Simulation summary

| Formula | Symmetry | Case | Theory | Remark | (+1/0) thermodynamic transition level above the valence band edge [eV] | (+1/0) thermodynamic transition level below the conduction band edge [eV] |
|---|---|---|---|---|---|---|
| AgCuCdSiSe₄ | I-4 | Pm_Cd center | DD-RSH-CAM | 4f levels left out | 1.84 | 0.01 |